crystal  symmetry  case  method  remark  result
TlCuOsCl6  C2  -  HSE  -  calculated smallest valence-to-conduction band separation at the same k-point 0.96 eV
NaCSO3Cl3·H2O  P21/c  -  r2SCAN+rVV10  -  electron effective mass m* 5.90 m0
silver selenide  Pnma, no. 62  positive charge carriers (holes)  r2SCAN with spin–orbit coupling  The undoped crystal's own electrons and holes change the coefficient by 10 μV/K or more up to 10¹⁹ per cm³ at 300 K, up to 10²⁰ at 600 K and up to 10²⁰ at 900 K, and the second set's often at heavier doping and lower temperature too. Those values hang on the gap, and on giving electrons and holes the same relaxation time. r2SCAN usually makes a gap too narrow. HSE06 gives these bands a gap of 0.28 eV  Seebeck coefficient at 300 K and a carrier concentration of 1e+18 cm⁻³ 34 μV K⁻¹; Seebeck coefficient at 300 K and a carrier concentration of 1e+19 cm⁻³ 172 μV K⁻¹; Seebeck coefficient at 300 K and a carrier concentration of 1e+20 cm⁻³ 206 μV K⁻¹; Seebeck coefficient at 300 K and a carrier concentration of 1e+21 cm⁻³ 68 μV K⁻¹
CuIn  P6/mmm  -  r²SCAN  -  ħω_p (intraband, unscreened) 6.60 eV; unscreened plasma energy (minimum over polarisation directions) 6.31 eV; ħω of the lowest plasmon 12.12 eV; quasi-static Q_LSPR (−ε1/ε2) at 633 nm 0.54; αs (opaque sample) 26 %; light transmittance τv of a 10 nm layer 17 %
Ba2CaSb2  P-3m1  on the lattice of Ba2SrSb2  GGA-PBEsol  -  VRH shear modulus G 8.13 GPa; Young's modulus (Voigt–Reuss–Hill average) 22.01 GPa; elastic stiffness coefficient c11 37.44 GPa; elastic stiffness coefficient c12 25.51 GPa; elastic stiffness coefficient c13 12.94 GPa
HfSnS3Se  Pm  -  vdW-DF2  doubtful: this method may have relaxed the cell to another structure than the given one  heat of formation -0.97 eV atom⁻¹
beta-KSiH3  Pnma  electrons  r2SCAN with spin–orbit coupling  -  Seebeck coefficient at 900 K and a carrier concentration of 1e+18 cm⁻³ -725 μV K⁻¹; Seebeck coefficient at 900 K and a carrier concentration of 1e+19 cm⁻³ -528 μV K⁻¹; Seebeck coefficient at 900 K and a carrier concentration of 1e+20 cm⁻³ -338 μV K⁻¹; Seebeck coefficient at 900 K and a carrier concentration of 1e+21 cm⁻³ -176 μV K⁻¹
Au7In2SnSb2  C2/m  -  r²SCAN  -  N(EF) including spin-orbit coupling 0.32 per eV per atom
antifluorite rubidium oxide  -  T = 300 K  r2SCAN+rVV10  -  κL 3.2 W/m·K; phonon thermal conductivity of the isotopically pure crystal 3.2 W/m·K; lattice thermal conductivity κL for 100 nm grains 2.8 W/m·K; phononic thermal diffusivity 2.0 mm²/s; isochoric heat capacity per unit volume 1.59 MJ/(m³ K); heat-capacity-weighted anharmonic linewidth-to-frequency ratio in percent 7.1
potassium zinc phosphide KZnP  P6_3/mmc, no. 194  -  r²SCAN  -  rigidity modulus 30 GPa; E-modulus 73 GPa
Eu3TiPt4 intermetallic  P4/mmm, no. 123  -  GGA-PBEsol  -  DOS spin polarization near EF 86.14 %; max. atomic spin moment ms 6.687 Bohr magnetons
Re4As5S4  F-43m, no. 216  -  r²SCAN  -  heat of formation -0.40 eV atom⁻¹